Simulation summary

r2SCAN+rVV10 predicts that glassy (Al2O3)0.46(ZrO2)0.54 (remark: a learned potential made the glass) has an optical dielectric constant of 3.61 and a static relative permittivity of 14.0.